First-principles data

- CdHg4SeTe4 [R3m], +4.5% biaxial strain in the (11-20) plane, other dimensions held: Stillinger-Weber (force field) min. optical phonon freq. at Γ (imag. as negative) 23.19 cm⁻¹